{"formula": "CMgNiRh2", "sg": "#123", "xc": "r²SCAN", "energy above hull [meV/atom]": 0.0, "cohesive energy [eV/atom]": 5.23, "states at Fermi level [per eV per atom]": 0.13, "unenhanced Sommerfeld coefficient [mJ/(mol K²)]": 1.50, "density [g/cm³]": 8.11}
{"formula": "Au3In with 3/6 substitution of In atoms by Sn", "xc": "r²SCAN", "volume change on forming from the elements [%]": -5.99, "heat of formation [eV/atom]": -0.0866, "energy above competing phases [eV/atom]": 0.033}
{"formula": "LiO4Ru", "sg": "#63", "xc": "r²SCAN", "energy above hull [meV/atom]": 73, "cohesive energy [eV/atom]": 4.37, "states at Fermi level [per eV per atom]": 0.64, "unenhanced Sommerfeld coefficient [mJ/(mol K²)]": 9.06, "density [g/cm³]": 3.74}
{"formula": "Bi6IrPt", "sg": "#12", "xc": "r²SCAN+rVV10", "energy above hull [meV/atom]": 37, "cohesive energy [eV/atom]": 3.72, "states at Fermi level [per eV per atom]": 0.57, "unenhanced Sommerfeld coefficient [mJ/(mol K²)]": 10.72, "density [g/cm³]": 11.69, "formation energy with spin-orbit coupling [eV/atom]": -0.018}
{"formula": "Y4Ir3Au", "sg": "P4/mmm", "xc": "r²SCAN", "energy above hull [meV/atom]": 23, "cohesive energy [eV/atom]": 6.03, "states at Fermi level [per eV per atom]": 0.50, "unenhanced Sommerfeld coefficient [mJ/(mol K²)]": 9.36, "density [g/cm³]": 11.34, "formation energy with spin-orbit coupling [eV/atom]": -0.855}
{"formula": "Cu2HgSnTe3Se", "sg": "Cm", "xc": "r²SCAN+rVV10", "energy above hull [meV/atom]": 16, "cohesive energy [eV/atom]": 3.03, "states at Fermi level [per eV per atom]": 0.03, "unenhanced Sommerfeld coefficient [mJ/(mol K²)]": 0.48, "density [g/cm³]": 6.66, "formation energy with spin-orbit coupling [eV/atom]": -0.196}
{"formula": "rhombohedral perovskite AlBiO3", "xc": "PBEsol", "mean linear thermal expansion coefficient at 300 K [10⁻⁶/K]": 6.509, "mean Grüneisen parameter at 300 K": 0.931, "heat capacity at constant pressure at 300 K [J/(mol K)]": 96.50, "entropy at 298.15 K [J/(mol K)]": 100.55}
{"formula": "Ag2MnInSe4", "sg": "I-4", "xc": "r²SCAN+rVV10", "isochoric heat capacity (50 K) [J/(mol K)]": 88.8, "isochoric heat capacity (100 K) [J/(mol K)]": 147.2, "isochoric heat capacity (200 K) [J/(mol K)]": 183.2, "isochoric heat capacity (298 K) [J/(mol K)]": 192.0, "isochoric heat capacity (600 K) [J/(mol K)]": 197.6, "isochoric heat capacity (1000 K) [J/(mol K)]": 199.2}
{"formula": "Ba2Ca4Ni", "sg": "#139", "xc": "r²SCAN", "energy above hull [meV/atom]": 92, "cohesive energy [eV/atom]": 2.38, "states at Fermi level [per eV per atom]": 0.53, "unenhanced Sommerfeld coefficient [mJ/(mol K²)]": 8.68, "density [g/cm³]": 2.45}
{"formula": "Co8Mg3Zr", "sg": "#160", "xc": "r²SCAN", "energy above hull [meV/atom]": 11, "cohesive energy [eV/atom]": 4.12, "states at Fermi level [per eV per atom]": 0.87, "unenhanced Sommerfeld coefficient [mJ/(mol K²)]": 24.7, "density [g/cm³]": 6.55}
{"formula": "amorphous Sb9Ge8Te83", "xc": "r²SCAN+rVV10", "remark": "a learned potential made the glass", "vibrational entropy at 300 K [k_B per atom]": 6.10, "zero-point energy [meV/atom]": 17.1}
{"formula": "Ni2W", "sg": "#139", "case": "on the lattice of NbNi2", "xc": "PBEsol+DMFT", "electronic heat capacity coefficient γ [mJ/(mol K²)]": 4.593}
{"formula": "LaRhIn", "sg": "P-62m", "xc": "r²SCAN", "energy above hull [meV/atom]": 14, "cohesive energy [eV/atom]": 4.73, "states at Fermi level [per eV per atom]": 0.77, "unenhanced Sommerfeld coefficient [mJ/(mol K²)]": 5.43, "density [g/cm³]": 8.49}
{"formula": "Co4Pt", "sg": "#87", "xc": "PBEsol+DMFT", "electronic heat capacity coefficient γ [mJ/(mol K²)]": 83.25}
{"formula": "Pd9Bi2Te", "sg": "P4/mmm", "xc": "r²SCAN", "energy above hull [meV/atom]": 65, "cohesive energy [eV/atom]": 3.84, "states at Fermi level [per eV per atom]": 0.91, "unenhanced Sommerfeld coefficient [mJ/(mol K²)]": 25.8, "density [g/cm³]": 12.14, "formation energy with spin-orbit coupling [eV/atom]": -0.152}
{"formula": "AuBaGe2Pd", "sg": "#129", "xc": "r²SCAN", "energy above hull [meV/atom]": 37, "cohesive energy [eV/atom]": 4.05, "states at Fermi level [per eV per atom]": 0.51, "unenhanced Sommerfeld coefficient [mJ/(mol K²)]": 5.95, "density [g/cm³]": 8.91, "formation energy with spin-orbit coupling [eV/atom]": -0.594}
{"formula": "Al8Mo", "sg": "#139", "xc": "PBEsol+DMFT", "electronic heat capacity coefficient γ [mJ/(mol K²)]": 12.798}
{"formula": "CMn3V3", "sg": "#227", "case": "double counting: fixed, bands: r2scan, kelvin: 600", "xc": "r²SCAN+DMFT at 600 K with a fixed double counting", "magnetic ions' share of the states at the poorer edge of the gap by DMFT, taken as 0 if there is no gap or a wide band sets it [%]": 0.00, "electronic heat capacity coefficient by DMFT [mJ/(mol K²)]": 32.9}
{"formula": "CuNi3S4", "sg": "#215", "xc": "PBEsol+DMFT", "electronic heat capacity coefficient γ [mJ/(mol K²)]": 18.928}
{"formula": "D019 Fe3Sn", "sg": "#194", "case": "+1% uniaxial strain along [1-100]", "xc": "PBEsol+DMFT", "electronic heat capacity coefficient γ [mJ/(mol K²)]": 193.04}
{"formula": "Ir2Co3Ag", "sg": "Pmm2", "xc": "PBEsol+DMFT", "electronic heat capacity coefficient γ [mJ/(mol K²)]": 66.12}
{"formula": "Pd4Ti4Zn", "sg": "#139", "xc": "r²SCAN", "energy above hull [meV/atom]": 90, "cohesive energy [eV/atom]": 4.54, "states at Fermi level [per eV per atom]": 0.79, "unenhanced Sommerfeld coefficient [mJ/(mol K²)]": 16.83, "density [g/cm³]": 8.25}
{"formula": "Ba2NbO6Zr", "sg": "#51", "case": "2 + 2 superlattice", "xc": "PBEsol+DMFT", "electronic heat capacity coefficient γ [mJ/(mol K²)]": 5.59}
{"formula": "colquiriite-type CaF6GaLi", "xc": "r²SCAN", "vibrational entropy (50 K) [J/(mol K)]": 11.7, "vibrational entropy (100 K) [J/(mol K)]": 47.7, "vibrational entropy (200 K) [J/(mol K)]": 129.6, "vibrational entropy (298 K) [J/(mol K)]": 198.0, "vibrational entropy (600 K) [J/(mol K)]": 340.2, "vibrational entropy (1000 K) [J/(mol K)]": 450.9}
{"formula": "Ga2Mn4Zn5", "sg": "#10", "xc": "r²SCAN", "energy above hull [meV/atom]": 64, "cohesive energy [eV/atom]": 2.45, "states at Fermi level [per eV per atom]": 0.48, "unenhanced Sommerfeld coefficient [mJ/(mol K²)]": 12.4, "density [g/cm³]": 7.08}
{"formula": "Pd2RhTe6", "sg": "#12", "xc": "r²SCAN+rVV10", "energy above hull [meV/atom]": 20, "cohesive energy [eV/atom]": 3.68, "states at Fermi level [per eV per atom]": 0.40, "unenhanced Sommerfeld coefficient [mJ/(mol K²)]": 8.46, "density [g/cm³]": 8.13, "formation energy with spin-orbit coupling [eV/atom]": -0.369}
{"formula": "ScTi2Fe3", "sg": "P4/mmm", "xc": "r²SCAN", "energy above hull [meV/atom]": 107, "cohesive energy [eV/atom]": 4.66, "states at Fermi level [per eV per atom]": 1.00, "unenhanced Sommerfeld coefficient [mJ/(mol K²)]": 14.16, "density [g/cm³]": 5.80}
{"formula": "FeIrMnSi", "sg": "#216", "xc": "r²SCAN", "energy above hull [meV/atom]": 128, "cohesive energy [eV/atom]": 5.33, "states at Fermi level [per eV per atom]": 0.42, "unenhanced Sommerfeld coefficient [mJ/(mol K²)]": 4.00, "density [g/cm³]": 11.12, "formation energy with spin-orbit coupling [eV/atom]": -0.402}
{"formula": "PdSb3Zr2", "sg": "#115", "xc": "PBEsol+DMFT", "electronic heat capacity coefficient γ [mJ/(mol K²)]": 7.290}
{"formula": "Ba2Ag4Zn3Al", "sg": "P-4m2", "xc": "r²SCAN", "energy above hull [meV/atom]": 71, "cohesive energy [eV/atom]": 2.55, "states at Fermi level [per eV per atom]": 0.46, "unenhanced Sommerfeld coefficient [mJ/(mol K²)]": 10.9, "density [g/cm³]": 6.61}
{"formula": "GaV", "sg": "#63", "case": "on the lattice of TaGa", "xc": "PBEsol+DMFT", "electronic heat capacity coefficient γ [mJ/(mol K²)]": 3.532}
{"formula": "NiSb2W", "sg": "#194", "xc": "PBEsol+DMFT", "electronic heat capacity coefficient γ [mJ/(mol K²)]": 4.328}